First-principles data

Ca5Bi3F [I4/mcm], at a temperature of 300 K; r²SCAN+rVV10; median free path ℓ of the phonons that carry heat: 18 nm; median vg (heat carriers): 1.8 km/s; median relaxation time τ of the heat carriers: 9.7 ps
germanium monosulfide [P6_3mc], at a temperature of 300 K; r²SCAN+rVV10; median free path ℓ of the phonons that carry heat: 12 nm; median vg (heat carriers): 2.3 km/s; median relaxation time τ of the heat carriers: 4.6 ps
tungsten(VI) oxide [P2_1/c], at a temperature of 600 K; r2SCAN; median free path ℓ of the phonons that carry heat: 7.1 nm; median vg (heat carriers): 2.8 km/s; median relaxation time τ of the heat carriers: 2.0 ps
BaIn2F8 [C2/m], at a temperature of 300 K; r2SCAN; median free path ℓ of the phonons that carry heat: 11 nm; median vg (heat carriers): 2.6 km/s; median relaxation time τ of the heat carriers: 3.8 ps
molybdenum(V) oxide [Pmmn], at a temperature of 600 K; r²SCAN+U+rVV10; median free path ℓ of the phonons that carry heat: 11 nm; median vg (heat carriers): 3.1 km/s; median relaxation time τ of the heat carriers: 3.8 ps
strontium molybdate [P2_1/c], at a temperature of 300 K; r2SCAN; median free path ℓ of the phonons that carry heat: 1.6 nm; median vg (heat carriers): 1.7 km/s; median relaxation time τ of the heat carriers: 0.98 ps
Ca3Mn2Si3O12 [I4_1/a], at a temperature of 300 K; r²SCAN+U; median free path ℓ of the phonons that carry heat: 18 nm; median vg (heat carriers): 4.0 km/s; median relaxation time τ of the heat carriers: 4.2 ps
niobium subcarbide [Pnma], at a temperature of 600 K; r2SCAN; median free path ℓ of the phonons that carry heat: 67 nm; median vg (heat carriers): 2.6 km/s; median relaxation time τ of the heat carriers: 25 ps
K2CuTaSe4 [Fddd], at a temperature of 300 K; r²SCAN+rVV10; median free path ℓ of the phonons that carry heat: 7.7 nm; median vg (heat carriers): 1.6 km/s; median relaxation time τ of the heat carriers: 4.3 ps
chromium(II,III) fluoride [C2/c], at a temperature of 300 K; r²SCAN+U; median free path ℓ of the phonons that carry heat: 5.1 nm; median vg (heat carriers): 2.7 km/s; median relaxation time τ of the heat carriers: 2.2 ps
CoV2S6 [C2/m], at a temperature of 600 K; r²SCAN+rVV10; median free path ℓ of the phonons that carry heat: 30 nm; median vg (heat carriers): 3.3 km/s; median relaxation time τ of the heat carriers: 7.9 ps
SiAsSe [Pnna], at 600 K; r²SCAN+rVV10; median free path ℓ of the phonons that carry heat: 32 nm; median vg (heat carriers): 2.1 km/s; median relaxation time τ of the heat carriers: 14 ps